DFT results

Crystal & Symmetry & Case & Theory & Remark & Result \\
\hline
Ba3AgBiO6 & R-3c & - & r²SCAN & - & Ag 4d electron count per atom (filled states) 9.9; Ag 4d-band center vs. VBM (occupied states) -2.00 eV; Ba 5p electron count per atom (filled states) 5.9; Ba 5p-band center vs. VBM (occupied states) -11.09 eV; Bi 6s electron count per atom (filled states) 1.0; Bi 6s-band center vs. VBM (occupied states) -8.54 eV \\
Ca4SnGeTe6 & C2/m & - & HSE & - & average volume per atom 31.6 Å³/atom \\
HgNp(SO$_4$)$_2$ & P$\bar{3}$m1, #164 & - & r²SCAN+rVV10 & - & calculated energy band gap 0.73 eV \\
Fe$_5$Co$_6$Zn & Immm, #71 & - & r²SCAN & - & 11 component of the elastic stiffness tensor in Voigt notation 387 GPa; 12 component of the elastic stiffness tensor in Voigt notation 156 GPa; 13 component of the elastic stiffness tensor in Voigt notation 81.8 GPa; 22 component of the elastic stiffness tensor in Voigt notation 309 GPa; 23 component of the elastic stiffness tensor in Voigt notation 157 GPa; 33 component of the elastic stiffness tensor in Voigt notation 383 GPa \\
MgZnP$_4$ & P4$_1$, #76 & - & HSEsol & - & net magnetization 0.00 μ_B/atom \\
SrMg2S3 & P-3m1 & Li on Mg's site, in the growth that favours it most & r²SCAN with HSE06 band edges & further charges may be stable & ΔH$_f$ (E$_F$ = E$_{VBM}$ + E$_g$/2) -0.27 eV \\
V4Mn2Ga3C3 & C2/c & - & r²SCAN & - & nearest-neighbour V–C distance 1.99 Å; nearest-neighbour Mn–C distance 2.05 Å; nearest-neighbour Mn–Ga distance 2.64 Å \\
ScGaBr4 & C2/m & - & r²SCAN+rVV10 & - & electron effective mass m* (in-plane) 1.2 mₑ; electron density-of-states effective mass 8.5 mₑ; effective conduction band density of states (300 K) 6.2e+20 per cm³; energy separation to the next conduction band 0.74 eV; hole effective mass m$_h$* 0.60 mₑ; in-plane hole effective mass m*$_h$,∥ 0.45 mₑ \\
CuZnGa & Pnma, #62 & - & r²SCAN & - & Ga 4p electron count per atom (filled states) 2.9; normalized first moment of the occupied Ga 4p projected density of states about E$_F$ -3.35 eV \\
YHBr$_2$ & P6$_3$/mmc, #194 & - & rVV10 & - & bulk modulus K 31 GPa \\
Ta$_2$TiO$_6$ & C2/m, #12 & C2/m ordering, 67% unlike pairs & r²SCAN & - & heat of formation -3.07 eV/atom \\
Ba2Cu3As4 & Ibam & - & r²SCAN & - & DOS at E$_F$ 0.29 per eV per atom \\
YCr$_2$Si$_2$ & I4/mmm, #139 & - & r²SCAN + spin-orbit coupling & - & MAE/V 0.14 MJ/m³; magnetocrystalline energy 0.037 meV per magnetic atom \\
NaCu$_2$AmF$_8$ & I422, #97 & - & r²SCAN+U & - & onset of opposite-spin states below the top of the valence band 2.49 eV; onset of opposite-spin states above the bottom of the conduction band 2.81 eV \\
Ni$_4$Rh$_2$Cu$_3$ & C2/m, #12 & - & r²SCAN & - & DOS at E$_F$ 0.93 per eV per atom \\
Th$_3$Co$_3$Sb$_4$ & I$\bar{4}$3d, #220 & - & r²SCAN & - & interband imaginary permittivity ε″ at 0.5 eV 29; interband imaginary permittivity ε″ at 0.75 eV 21; interband imaginary permittivity ε″ at 1 eV 13; interband imaginary permittivity ε″ at 1.25 eV 12; interband imaginary permittivity ε″ at 1.5 eV 16; interband imaginary permittivity ε″ at 2 eV 16 \\
Mg$_4$FeRh$_5$ & P4/mmm, #123 & - & r²SCAN & - & heat of formation -0.44 eV/atom \\
La$_2$CuPtO$_6$ & C2/m, #12 & - & r²SCAN & - & hull distance 15 meV per atom; crystal binding energy relative to isolated atoms 5.70 eV/atom; crystal density 8.33 g/cm^3; spin-orbit-corrected formation energy per atom -2.262 eV/atom \\
Ag$_2$Ta$_4$O$_{11}$ & R$\bar{3}$c, #167 & H$_{i}$ center, μ$_i$ fixed by the host's decomposition phases & r²SCAN with HSE06 band edges & - & E$_f$(q = +1, E$_F$ = E$_{VBM}$) -1.29 eV; E$_f$(q = -1, E$_F$ = E$_{VBM}$) 5.23 eV \\
CsK$_2$Tl$_3$F$_6$ & C2/m, #12 & - & r²SCAN & - & zz component of the Cs electric-field-gradient tensor in its principal axis system -9.75 ×10²¹ V/m²; η of the EFG at Cs 0.85; absolute value of eQV_zz/h at the cesium nucleus 0.809 MHz; highest zero-field quadrupole resonance frequency of the Cs nuclei 0.160 MHz; zz component of the K electric-field-gradient tensor in its principal axis system -1.57 ×10²¹ V/m²; η of the EFG at K 0.38 \\
Ir4PtIn5 & P4/mmm & - & r²SCAN & - & bulk modulus K 191 GPa \\
SrZnSbBr & R$\bar{3}$m, #166 & - & r²SCAN + spin-orbit coupling & - & magnitude of the valence-band spin splitting 0.00 meV; valence-band spin-splitting coefficient α 0.00 eV Å; spin splitting Δ$_{CB}$ 0.00 meV; spin-splitting coefficient α for conduction electrons 0.00 eV Å \\
Fe2SbBr8 & C2/m & - & r²SCAN+U+rVV10 & - & magnitude of the spin contribution to the iron magnetic moment in the presence of SOC 3.59 μ_B \\
Pt$_4$Cu$_5$ & I4/mmm, #139 & (001)-oriented surface, 7.6 Å slab & PET-OMat-S (machine-learned potential) & - & surface formation energy 1.78 J m-2 \\